DFT results

We ran PBEsol+DMFT on the (1 0 0) Co2Ge2Pd surface (P4/mbm, no. 127) (film thickness 6.8 Å) and found that its Sommerfeld coefficient is 37.815 mJ/(mol K²). When SrCa2InO (P4/mmm) is calculated with r2SCAN+rVV10, the distance to the convex hull is 36 meV/atom, the cohesive energy per atom is 3.93 eV/atom, the DOS(E_F) is 0.50 per eV per atom, the band-structure Sommerfeld coefficient γ_band is 5.90 mJ/(mol K²) and the theoretical density is 4.07 g/cm³. When CaGa2Pd2Y (P-3m1, no. 164) is calculated with r²SCAN, the distance to the convex hull is 43 meV/atom, the cohesive energy per atom is 4.16 eV/atom, the DOS(E_F) is 0.57 per eV per atom, the band-structure Sommerfeld coefficient γ_band is 8.10 mJ/(mol K²) and the theoretical density is 6.41 g/cm³. When Ni2CrSnO6 (R3) is calculated with r2SCAN+U, the distance to the convex hull is 71 meV/atom, the DOS(E_F) is 0.35 per eV per atom, the band-structure Sommerfeld coefficient γ_band is 8.2 mJ/(mol K²), the theoretical density is 6.23 g/cm³ and the SOC-corrected formation energy is -1.636 eV/atom. We ran r2SCAN, harmonic on LiMgCuGa (F-43m) and found that its ω_upper/ω_lower of the lowest phonon gap (r2SCAN, 1 if none) is 1.28, its ZPVE (r²SCAN) is 40.1 meV/atom and its lattice vibrational entropy (r2SCAN, T = 298 K) is 116.8 J/(mol K). We ran PBEsol+DMFT on VSiO2 (R-3m) and found that its Sommerfeld coefficient is 11.192 mJ/(mol K²). When Ca2CuNPt (P4/mmm, no. 123) is calculated with r²SCAN, the distance to the convex hull is 89 meV/atom, the cohesive energy per atom is 4.43 eV/atom, the DOS(E_F) is 0.10 per eV per atom, the band-structure Sommerfeld coefficient γ_band is 1.15 mJ/(mol K²), the theoretical density is 6.65 g/cm³ and the SOC-corrected formation energy is -0.684 eV/atom. We ran r²SCAN on doubly substituted Ag9In4 (Ag → Au at 7 of 36 Ag sites, In → Ga at 3 of 16 In sites) and found that its relative formation volume is -5.92 %, its formation enthalpy ΔH_f is -0.0901 eV/atom and its energy relative to competing phases is 0.035 eV/atom. We ran r2SCAN+rVV10 on AuSb2Te (R-3m, no. 166) and found that its distance to the convex hull is 60 meV/atom, its cohesive energy per atom is 3.01 eV/atom, its DOS(E_F) is 0.50 per eV per atom, its band-structure Sommerfeld coefficient γ_band is 4.76 mJ/(mol K²), its theoretical density is 8.99 g/cm³ and its SOC-corrected formation energy is -0.040 eV/atom. We ran r²SCAN on WRu2Be (Fm-3m) and found that its distance to the convex hull is 0.0 meV/atom, its cohesive energy per atom is 6.33 eV/atom, its DOS(E_F) is 0.10 per eV per atom, its band-structure Sommerfeld coefficient γ_band is 0.96 mJ/(mol K²), its theoretical density is 12.49 g/cm³ and its SOC-corrected formation energy is -0.237 eV/atom. We ran GGA-PBEsol on rock-salt CV (Fm-3m, no. 225) and found that its average linear thermal expansion coefficient at 300 K is 6.244 ppm/K, its Grüneisen coefficient at a temperature of 300 K is 1.853, its heat capacity at 300 K under constant pressure is 35.40 J/(mol K) and its absolute entropy at 298.15 K is 27.96 J/(mol K). When it is measured, the linear thermal expansion coefficient is 7.2 10⁻⁶/K (fcc), the heat capacity is 32.2 J/(mol K) (293 K) and the standard entropy is 27.6 J/(mol K) (298 K). We ran PET-MAD, harmonic, on a structure that the potential relaxed and DFT didn't on AuScO (P4/nmm) and found that its ω_upper/ω_lower of the lowest phonon gap (MLIP, 1 if none) is 1, its zero-point vibrational energy (ZPVE) from a machine-learning interatomic potential is 47.0 meV/atom and its vibrational contribution to the entropy at T = 298 K (ML potential) is 82.8 J/(mol K). We ran r²SCAN on Ir5V (Cmmm, no. 65) and found that its distance to the convex hull is 15 meV/atom, its cohesive energy per atom is 7.07 eV/atom, its DOS(E_F) is 0.57 per eV per atom, its band-structure Sommerfeld coefficient γ_band is 8.10 mJ/(mol K²), its theoretical density is 20.07 g/cm³ and its SOC-corrected formation energy is -0.355 eV/atom. When MgAgIn (F-43m) is calculated with PET-OMAD-S (machine-learned potential), the lowest optical phonon frequency at Γ (imaginary shown as negative) is 131.2 cm^-1, the average linear thermal expansion coefficient at 300 K is 18.52 ppm/K, the Grüneisen coefficient at a temperature of 300 K is 1.737, the heat capacity at 300 K under constant pressure is 74.28 J/(mol K) and the absolute entropy at 298.15 K is 122.40 J/(mol K). We ran PBEsol+DMFT on AgAuIn2Ni (P3m1, no. 156) and found that its Sommerfeld coefficient is 6.970 mJ/(mol K²). When Pt2In3 (P-3m1) is calculated with r²SCAN, the C_V at 50 K is 62.0 J/(mol K), the C_V at 100 K is 100.5 J/(mol K), the C_V at 200 K is 117.5 J/(mol K), the C_V at 298 K is 121.5 J/(mol K), the C_V at 600 K is 124.0 J/(mol K) and the C_V at 1000 K is 124.5 J/(mol K). We ran r²SCAN on Ag2O7P2Pd (C2/c, no. 15) and found that its phonon entropy at 50 K is 43 J/(mol K), its phonon entropy at 100 K is 102 J/(mol K), its phonon entropy at 200 K is 198 J/(mol K), its phonon entropy at 298 K is 274 J/(mol K), its phonon entropy at 600 K is 440 J/(mol K) and its phonon entropy at 1000 K is 581 J/(mol K). We ran r²SCAN on euclase (AlBeHO5Si) and found that its phonon entropy at 50 K is 0.9 J/(mol K), its phonon entropy at 100 K is 10.8 J/(mol K), its phonon entropy at 200 K is 46.8 J/(mol K), its phonon entropy at 298 K is 88.2 J/(mol K), its phonon entropy at 600 K is 197.1 J/(mol K) and its phonon entropy at 1000 K is 297.0 J/(mol K). As measured, AlBeHO5Si (P21/c) has a standard entropy of 89.09 J/(mol K) (euclase, 298.15 K). We ran r²SCAN on B2BaF8 (C2/m, no. 12) and found that its static-lattice bulk modulus is 40 GPa, its 0 K bulk modulus is 38 GPa, its 300 K bulk modulus is 34 GPa, its isobaric heat capacity at 300 K is 198 J/(mol K) and its mass-specific heat capacity at 300 K is 0.636 J g⁻¹ K⁻¹. When NiRuW2 (P4/mmm, no. 123) is calculated with PBEsol+DMFT, the Sommerfeld coefficient is 6.168 mJ/(mol K²). When AuCuIn2Ni2 (P3m1, no. 156) is calculated with PBEsol+DMFT, the Sommerfeld coefficient is 8.004 mJ/(mol K²). When BaCa2Zn4 (Immm, no. 71) is calculated with r²SCAN, the distance to the convex hull is 60 meV/atom, the cohesive energy per atom is 1.94 eV/atom, the DOS(E_F) is 0.71 per eV per atom, the band-structure Sommerfeld coefficient γ_band is 11.76 mJ/(mol K²) and the theoretical density is 4.17 g/cm³. We ran PBEsol+DMFT on Ga3Mg2Ru (R-3m, no. 166) (-2% equibiaxial strain in (0001)) and found that its Sommerfeld coefficient is 5.088 mJ/(mol K²). We ran r2SCAN+rVV10 on Ag2BaLaSb2 (P-3m1, no. 164) and found that its distance to the convex hull is 85 meV/atom, its cohesive energy per atom is 3.95 eV/atom, its DOS(E_F) is 0.49 per eV per atom, its band-structure Sommerfeld coefficient γ_band is 6.90 mJ/(mol K²), its theoretical density is 7.04 g/cm³ and its SOC-corrected formation energy is -0.885 eV/atom.